First-principles data

Task: estimate the r2SCAN meta-GGA result for Zr6Pd2Zn in No. 139.
Answer: net moment per formula unit 0.00 μB

Task: estimate the r2SCAN meta-GGA result for Na6HgBi5 in No. 65.
Answer: net moment per formula unit 0.00 μB

Task: estimate the r2SCAN meta-GGA result for BaReN2 in No. 123.
Answer: net moment per formula unit 0.00 μB

Task: estimate the r2SCAN meta-GGA result for NaCuNb2S4 in No. 10.
Answer: net moment per formula unit 0.00 μB

Task: estimate the r2SCAN+U result for Ni11Fe2O14 in No. 2.
Answer: net moment per formula unit 8.00 μB

Task: estimate the r2SCAN+D4 result for Li2HgCdBi2 in P21/m.
Answer: net moment per formula unit 0.00 μB

Task: estimate the r2SCAN meta-GGA result for MgTa4O11 in No. 5.
Answer: net moment per formula unit 0.00 μB

Q: What does r2SCAN meta-GGA give for GdOs2Al2B in No. 123?
A: The net moment per formula unit is 7.21 μB.